Calculated properties

- Cu3GeBr2F6 in No. 12: r2SCAN average volume per atom 15.2 Å³ per atom
- Ni2MoO5 in No. 2: r2SCAN+U average volume per atom 10.7 Å³ per atom
- Sr6CrRu2O12 in C2/m: r2SCAN+U average volume per atom 13.6 Å³ per atom
- As2O2Se in No. 139: MS0 average volume per atom 14.2 Å³ per atom
- Cs2U3Po2O14 in No. 2: r2SCAN average volume per atom 19.1 Å³ per atom
- AgIn2NiBiSb in C2: MACE-MPA-0 (machine-learned potential) average volume per atom 22.6 Å³ per atom
- SrAlIrO6 in P312: r2SCAN average volume per atom 13.2 Å³ per atom
- Ag2NiGeSe4 in No. 82, AFM, alternating (001) planes: PBEsol average volume per atom 23.0 Å³ per atom
- Pb6S5 in C2/m: HSE06 average volume per atom 27.8 Å³ per atom
- Hf3Br2Cl4 in P3m1, -1.5% biaxial strain in the (0001) plane: r2SCAN+D3(BJ) average volume per atom 21.6 Å³ per atom
- YHOSe in No. 11, (001) plane strained biaxially by -3%: r2SCAN average volume per atom 16.2 Å³ per atom
- CoGa2O6 in No. 58, FM spin arrangement: r2SCAN average volume per atom 10.2 Å³ per atom